Simulation summary

r2SCAN gives orthorhombic FeNi2 (space group Immm) a resistivity times mean free path along worst axis of 11.0 ×10⁻¹⁶ Ω m² and a spin polarisation of current of 56 %.